Computed values

Calculations on orthorhombic Al<sub>4</sub>LaMn (Cmcm) with r2SCAN yield a mean Bader charge (La) of 1.22 e, a mean Bader charge (Mn) of -1.40 e and a mean Bader charge (Al) of 0.05 e.

Calculations on γ''-NbNi<sub>3</sub> (+1.5% biaxial strain in the (001) plane, other dimensions held) with r2SCAN yield a density of states within about 0.2 eV of the Fermi level of 0.411 states/eV per atom, a mean Fermi velocity of 4.112 10⁵ m/s, an energy relative to the unstrained cell of 7.774 meV/atom and a mean in-plane stress, positive in tension of 7.100 GPa.

Calculations on vanadium replacing In in wurtzite InP (P6<sub>3</sub>mc) with HSE06 yield a transition level above valence band (0/-1) of 1.46 eV and a transition level below conduction band (0/-1) of 0.02 eV.

Calculations on La on Ca's site in Ca2Mg(PO4)2·2H2O (P-1) with r2SCAN with HSE06 band edges (remark: further charges may be stable) yield a unpaired electrons (charge +1) of 0.00 and a unpaired electrons (charge 0) of 1.

With r2SCAN+rVV10, we obtain for Y<sub>2</sub>O<sub>3</sub>(110) covered by Ta(110) a spacing of 2.26 Å.

Calculations on orthorhombic Au<sub>3</sub>CdMg<sub>2</sub>Zn<sub>2</sub> (Immm) with HSE06 yield a volume of 18 Å³/atom.

Calculations on Li on an In<sub>2</sub>AsP(001) substrate with r2SCAN with HSE06 band edges (remark: this method failed a lab check: a barrier's change between two contacts on one III–V crystal; this method failed a lab check: a barrier's change between two nitrides or other such compounds on Si or Ge) yield an electron barrier of -0.65 eV and a hole barrier of 1.40 eV.

With r2SCAN, we obtain for rhombohedral Fe<sub>3</sub>Te<sub>4</sub> (R-3) an electrons per atom (filled shells, Fe 3d) of 6.7, a band centre from the Fermi level (filled shells, Fe 3d) of -2.75 eV, an electrons per atom (filled shells, Te 5s) of 1.9, a band centre from the Fermi level (filled shells, Te 5s) of -11.54 eV, an electrons per atom (filled shells, Te 5p) of 4.3 and a band centre from the Fermi level (filled shells, Te 5p) of -3.19 eV.

With r2SCAN, we obtain for trigonal BeMoO<sub>4</sub> (P3<sub>1</sub>21) a highest vibration at Γ, without the longitudinal shift of 1028 cm⁻¹, a strongest Raman line between 700 and 1400 cm⁻¹ of 1008 cm⁻¹, a scattering efficiency of the strongest Raman line between 700 and 1400 cm⁻¹ of 298.4 10⁻⁹ per cm and steradian, a share of the strongest Raman line between 700 and 1400 cm⁻¹ in the spectrum's area of 46 % and a scattering efficiency of all the Raman lines between 700 and 1400 cm⁻¹, longitudinal ones aside of 389.1 10⁻⁹ per cm and steradian.

With r2SCAN, we obtain for orthorhombic Ge<sub>4</sub>IrLa<sub>2</sub>Ru (Amm2) a shear modulus of 36.0 GPa, a Young's modulus of 97.3 GPa, a Poisson ratio of 0.35, a density of 8.58 g/cm³, a hydrostatic bulk modulus of 108 GPa and a universal anisotropy index of 0.85.

Calculations on orthorhombic CoTaTi (Fmmm) with r2SCAN yield a states at the Fermi level per eV per atom of its element (Ti 3d) of 0.96, a states at the Fermi level per eV per atom of its element (Ta 5d) of 0.71 and a states at the Fermi level per eV per atom of its element (Co 3d) of 0.62.

With r2SCAN, we obtain for the 119Sn Mössbauer parameters of tetragonal ScSn<sub>2</sub>Y<sub>2</sub> (P4/mbm) an isomer shift against CaSnO3 or SnO2 (Sn) of 1.79 mm/s, a quadrupole splitting (Sn) of -1.23 mm/s, a field gradient Vzz (Sn) of 14.8 ×10²¹ V/m² and a field gradient's asymmetry (Sn) of 0.01.

With HSE06, we obtain for orthorhombic Br<sub>3</sub>Na (Pnma) a theoretical least direct gap of 3.27 eV and a theoretical band gap with spin-orbit coupling of 3.16 eV.

Calculations on NiAs-type MnSe (P63/mmc) with r2SCAN yield a field gradient Vzz (Mn) of -0.55 ×10²¹ V/m², a field gradient's asymmetry (Mn) of 0.00, a quadrupole coupling size (Mn) of 4.40 MHz, a highest NQR line (Mn) of 1.32 MHz, a field gradient Vzz (Se) of -0.92 ×10²¹ V/m² and a field gradient's asymmetry (Se) of 0.00.

Calculations on clinopyroxene GeMnO<sub>3</sub> with r2SCAN+U yield a nearest neighbours (Ge–O) of 1.72 Å and a nearest neighbours (Mn–O) of 2.09 Å.

Calculations on Al on N's site in Al2(CN2)3 (R-3c) (in equilibrium with the phases into which the crystal would decompose) with r2SCAN with HSE06 band edges (remark: further charges may be stable) yield a formation energy with Fermi level at valence band top (charge -2) of 14.54 eV.

Calculations on Mg on As's site in α-As2Te3 (C2/m) (site 4i at 0.29 0 0.86, in the growth that favours it most) with r2SCAN+rVV10 with HSE06 band edges yield a formation energy with Fermi level at valence band top (charge +1) of 1.02 eV, a formation energy with Fermi level at valence band top (charge 0) of 0.77 eV and a formation energy with Fermi level at valence band top (charge -1) of 0.77 eV.

Calculations on monoclinic Mg(BrO<sub>3</sub>)<sub>2</sub>·H<sub>2</sub>O (P2<sub>1</sub>/c) with r2SCAN0 yield a theoretical least direct gap of 7.19 eV, a density of 2.99 g/cm³ and an energy above competing phases of 186 meV/atom.

With PBEsol, we obtain for Sc2ZrIn (P4/mmm) an elastic Debye temperature of 333.9 K.

With r2SCAN, we obtain for rhombohedral AlInO<sub>2</sub> (R-3m) (at 600 K) (remark: These force constants put the top of the spectrum at 704 cm⁻¹, where frozen waves give 798, so the fit is doubtful; metallic, and in good metals electrons carry most of the heat; the lattice part leaves out scattering by electrons, so may be too high) a lattice thermal conductivity (a) of 18 W/(m K), a lattice thermal conductivity (b) of 18 W/(m K) and a lattice thermal conductivity (c) of 9.8 W/(m K).

Calculations on cubic PdRhSc<sub>2</sub> (Fm-3m) with r2SCAN (remark: metallic, and in good metals electrons carry most of the heat) yield an electronic thermal conductivity by Wiedemann Franz at 300 K of 99 W/(m K), a bulk over shear modulus of 3.65, a longitudinal sound speed of 5.05 km/s, a transverse sound speed of 2.26 km/s, a mean sound speed of 2.55 km/s, a Debye temperature of 294 K and a minimum lattice thermal conductivity of 0.80 W/(m K).

Calculations on cubic Br<sub>6</sub>Cs<sub>2</sub>Pu (Fm-3m) with r2SCAN+U yield a theoretical least direct gap of 1.37 eV and a theoretical band gap with spin-orbit coupling of 1.24 eV.

With r2SCAN, we obtain for the 99Ru Mössbauer parameters of rhombohedral KLi<sub>6</sub>O<sub>6</sub>Ru (R-3m) an isomer shift against Ru metal (Ru) of 0.04 mm/s, a quadrupole coupling (Ru) of 0.12 mm/s, a field gradient Vzz (Ru) of 1.53 ×10²¹ V/m² and a field gradient's asymmetry (Ru) of 0.00.

With PBEsol, we obtain for rhombohedral In<sub>2</sub>SSc<sub>2</sub> (R-3m) a lowest optical phonon at the zone centre (negative if imaginary) of 47.65 cm⁻¹.